Simulation summary

compound  symmetry  theory  remark  result
MnCo2  Fd-3m  SevenNet-0 (machine-learned potential)  -  volume of the conventional unit cell 293.5 Å³; number of atoms in the cell 24
In3Al2N3As2  R3m  r2SCAN-L  -  cell volume (hexagonal axes, Z = 3) 543.7 Å³
trigonal Ni2CuC2  P-3m1  r2SCAN  -  cell volume 210.0 Å³; number of formula units Z 4
B19 MoRh  Pmma  SevenNet-l3i5 (machine-learned potential)  -  cell volume V 59.49 Å³; number of formula units Z 2
rhombohedral TaSiC2  R3m  vdW-DF-cx  -  volume of the conventional unit cell (hexagonal axes, Z = 3) 148.6 Å³
rhombohedral H3OCl  R3m  HSE06+D3  doubtful: two programs disagree under rVV10  volume of the unit cell (hexagonal axes) 174.5 Å³; number of atoms in the cell 15
tetragonal CsCd4P2As  P4/mmm  r2SCAN  -  unit cell volume (Z = 1) 216.4 Å³
tetragonal BaIn4  I4/mmm  r2SCAN+rVV10  -  unit cell volume (Z = 2) 296.8 Å³
hexagonal ZrNiSi  P6_3mc  SevenNet-l3i5 (machine-learned potential)  doubtful: it relaxed to a cell whose proportions differ from the given one's by over 8%  unit cell volume 93.20 Å³; number of atoms in the cell 6; volume per atom 15.53 Å³
InGa2Se2  R3m  SG4  -  cell volume (hexagonal axes, Z = 3) 326.9 Å³
tetragonal MgCu4Al3  P4/mmm  r2SCAN  -  volume of the conventional unit cell 106.6 Å³; number of atoms in the cell 8
SrCoRuO5  P21/c  HSE06  -  unit cell volume 398.1 Å³; number of formula units Z 4